Simulation summary

r2SCAN+rVV10 run on a-SiAlSrOx (Si:Al:Sr = 42:34:24) (remark: a learned potential made the glass; this method failed its lab check; its conductivities tend to be low) finished: Allen-Feldman thermal conductivity at 300 K = 0.752 W/(m K), thermal diffusivity at 300 K = 0.390 mm²/s
r2SCAN+rVV10 run on a-La-Zr-O-N (cation ratio La:Zr = 50:50, N/(N+O) = 0.3) (remark: a learned potential made the glass; this method failed its lab check; its conductivities tend to be low) finished: Allen-Feldman thermal conductivity at 300 K = 0.767 W/(m K), thermal diffusivity at 300 K = 0.358 mm²/s
r2SCAN+rVV10 run on a-Ge–As–Se (23 at.% Ge, 9 at.% As and 68 at.% Se) (remark: a learned potential made the glass; this method failed its lab check; its conductivities tend to be low) finished: Allen-Feldman thermal conductivity at 300 K = 0.143 W/(m K), thermal diffusivity at 300 K = 0.113 mm²/s
r2SCAN+rVV10 run on a-Si₀.₂C₀.₆₃₇N₀.₁₆₃:H (20 at.% H, 2.572 g/cm3) (remark: a learned potential made the glass; the alloy has partly unmixed; this method failed its lab check; its conductivities tend to be low) finished: Allen-Feldman thermal conductivity at 300 K = 1.28 W/(m K), thermal diffusivity at 300 K = 0.640 mm²/s
r2SCAN+rVV10 run on amorphous Si62C38 at 2.280 g/cm³ (remark: a learned potential made the glass; this method failed its lab check; its conductivities tend to be low) finished: Allen-Feldman thermal conductivity at 300 K = 0.783 W/(m K), thermal diffusivity at 300 K = 0.455 mm²/s
r2SCAN+rVV10 run on amorphous Sb22Te40Se38 (remark: a learned potential made the glass; this method failed its lab check; its conductivities tend to be low) finished: Allen-Feldman thermal conductivity at 300 K = 0.156 W/(m K), thermal diffusivity at 300 K = 0.127 mm²/s
r2SCAN+rVV10 run on a-GeZrNbSiOx (Ge:Zr:Nb:Si = 44:31:18:7) (remark: a learned potential made the glass; this method failed its lab check; its conductivities tend to be low) finished: Allen-Feldman thermal conductivity at 300 K = 0.744 W/(m K), thermal diffusivity at 300 K = 0.346 mm²/s
r2SCAN+rVV10 run on a-Ga–Se (13 at.% Ga and 87 at.% Se) (remark: a learned potential made the glass; this method failed its lab check; its conductivities tend to be low) finished: Allen-Feldman thermal conductivity at 300 K = 0.146 W/(m K), thermal diffusivity at 300 K = 0.109 mm²/s
r2SCAN+rVV10 run on a-Ge–As–Te–Se (50 at.% Ge, 14 at.% As, 26 at.% Te and 10 at.% Se) (remark: a learned potential made the glass; this method failed its lab check; its conductivities tend to be low) finished: Allen-Feldman thermal conductivity at 300 K = 0.187 W/(m K), thermal diffusivity at 300 K = 0.132 mm²/s